Formula & Space group & Method & Remark & Result \\
\hline
CaZn & Cmcm, orthorhombic & HSE06 & - & volume of the unit cell (Z = 4) 217.3 Å³ \\
LuAgSn & F-43m, cubic & r2SCAN & - & volume of the unit cell 289.6 Å³; number of atoms in the cell 12 \\
Ni5GaSe8 & F-43m, cubic & r2SCAN & - & volume of the unit cell 1054 Å³; number of atoms in the cell 56; volume per atom 18.82 Å³ \\
RuSe2 & P6_3/mmc, hexagonal & PBE+D3(BJ) & - & volume of the unit cell (Z = 2) 117.7 Å³ \\
MoAlGe & P3_212, trigonal & CHGNet 0.3.0 (machine-learned potential) & - & volume of the unit cell 137.4 Å³; number of formula units Z 3; volume per atom 15.26 Å³ \\
LiBa4W2N7 & P2/c, monoclinic & r2SCAN+rVV10 & - & volume of the unit cell (Z = 4) 1021 Å³ \\
MnFe3 & P4/mmm & PBEsol & - & volume of the unit cell 43.46 Å³; number of formula units Z 1 \\
Zr2S3Te & Pmn21 & rev-vdW-DF2 & - & volume of the unit cell 294.9 Å³; number of formula units Z 2 \\
TiRuV2O6 & R3, rhombohedral & PBE & - & volume of the unit cell (hexagonal axes) 308.9 Å³; number of atoms in the cell 30 \\
rock-salt ZrN & Fm-3m, cubic & CHGNet 0.3.0 (machine-learned potential) & - & volume of the unit cell (8 atoms) 98.28 Å³ \\
Cu2HfP2 & P-3m1 & PBEsol & - & volume of the unit cell 74.24 Å³; number of atoms in the cell 5 \\
CoMn & P-6m2, hexagonal & PBEsol & doubtful & volume of the unit cell 19.97 Å³; number of atoms in the cell 2 \\